First-principles data

At the r2SCAN meta-GGA level, orthorhombic Zr3Ge4SbTe (space group Amm2, orthorhombic) shows a bulk modulus of 58 GPa.
At the r2SCAN meta-GGA level, monoclinic Pd8CuAl2 (space group C2/m, monoclinic) shows a bulk modulus of 172 GPa.
At the r²SCAN+U level, monoclinic CaCo6O12 (space group C2/m, monoclinic) shows a bulk modulus of 80 GPa.
According to r2SCAN meta-GGA, tetragonal TiVZn6 (space group P4/mmm, tetragonal) has a bulk modulus of 107 GPa.
At the r2SCAN meta-GGA level, orthorhombic Mg4CoSn (space group Immm, orthorhombic) shows a bulk modulus of 50 GPa.
According to r2SCAN meta-GGA, hexagonal SrCaPd4Ge2 (space group P-6m2, hexagonal) has a bulk modulus of 68 GPa.
According to r2SCAN meta-GGA, triclinic Sr4GeSiB4O14 (space group P1, triclinic) has a bulk modulus of 95 GPa.
According to r2SCAN meta-GGA, monoclinic ZrTi2Ni4As4 (space group Pm, monoclinic) has a bulk modulus of 149 GPa.
According to r2SCAN meta-GGA, β1-Cu3Al (space group Fm-3m, cubic) has a bulk modulus of 152 GPa.
According to r2SCAN meta-GGA, hexagonal CaNi2Ge (space group P63/mmc, hexagonal) has a bulk modulus of 82 GPa.
In the lab, InP (cubic, F-43m) shows a bulk modulus of 71 GPa. At the DFT (PBEsol) level, hexagonal InP (space group P63/mmc, hexagonal) shows a bulk modulus of 82 GPa.
According to PET-OMAD-S (machine-learned potential), tetragonal Pt2ZnCu5 (space group I4/mmm, tetragonal) has a bulk modulus of 183 GPa.
At the r2SCAN meta-GGA level, hexagonal Mo3C2P (space group P-6m2, hexagonal) shows a bulk modulus of 310 GPa.
At the PET-MAD-S 1.6 (machine-learned potential) level, MgTi2Zr (space group P4mm) shows a bulk modulus of 73 GPa.
According to r²SCAN+rVV10, RbAlTe2 (space group I4/mcm) has a bulk modulus of 23 GPa.
According to r2SCAN meta-GGA, triclinic K9Sm3Si12O32F2 (space group P-1, triclinic) has a bulk modulus of 56 GPa.